Re2Tm5O12 [C2/m] | r2SCAN | net magnetic moment excluding 4f moments: 1 μB per formula unit | magnetization excluding 4f moments: 0.049 T
CrSmTeO6 [P-31c] | r2SCAN+U | net magnetic moment excluding 4f moments: 0.00 μB per formula unit